Within r2SCAN, Ag₃RuBr₂F₆ (space group C2/m) is found to have a Ru–F nearest-neighbor distance of 1.88 angstrom, an Ag–Br nearest-neighbor distance of 2.58 angstrom and an Ag–F nearest-neighbor distance of 2.60 angstrom.

Within G0W0@r2SCAN, before the exciton, Li₂Mg₅In₂O₉ (space group Cm) is found to have a calculated G0W0 band gap without excitonic effects of 5.65 eV.

Within r2SCAN, HoPO4 (space group I41/amd) (remark: 4f levels left out) is found to have an energy above hull (E_hull) of 0.0 meV/atom and a theoretical density of 6.12 g/cm3.

CaY₂ZrAs₄ (space group P2/m) was studied in r2SCAN, where its B0 equals 81 GPa.

Electrons in BiRuSe (space group P21/c) was studied in HSE06+SOC, where its absolute Seebeck coefficient S(T = 900 K) at doping level N = 1e+18 cm⁻³ equals -249 μV K⁻¹, its absolute Seebeck coefficient S(T = 900 K) at doping level N = 1e+19 cm⁻³ equals -456 μV K⁻¹, its absolute Seebeck coefficient S(T = 900 K) at doping level N = 1e+20 cm⁻³ equals -283 μV K⁻¹ and its absolute Seebeck coefficient S(T = 900 K) at doping level N = 1e+21 cm⁻³ equals -127 μV K⁻¹.

ordered Cd₀.₈Hg₀.₂Se₀.₄Te₀.₆ (space group R3m) was studied in Stillinger-Weber (force field) (remark: without LO-TO splitting), where its highest phonon wavenumber at q = 0 (without LO–TO splitting) equals 239 1/cm.

Within HSE06, H at an interstitial site (Hᵢ) in ordered Ga₀.₂₅Al₀.₇₅P (space group P-43m) is found to have an ε(−1/+1) − Ev of 1.35 eV and an Ec − ε(−1/+1) of 0.96 eV.

CsNaLiSb (space group R3m) was studied in PET-OMAD-S+D3(BJ) (machine-learned potential), where its lowest zone-center optical phonon frequency (negative if imaginary) equals 55.45 1/cm.